Simulation summary

β-FeP4, temp. 600 K
functional: r2SCAN
median mean free path Λ of thermal energy carriers: 49 nm
median heat-carrier speed: 4.6 km/s
τ_median of heat-conducting phonons: 10 ps

Bi2Ga2Al2O9 [Pbam], temp. 600 K
functional: r2SCAN
median mean free path Λ of thermal energy carriers: 30 nm
median heat-carrier speed: 2.6 km/s
τ_median of heat-conducting phonons: 11 ps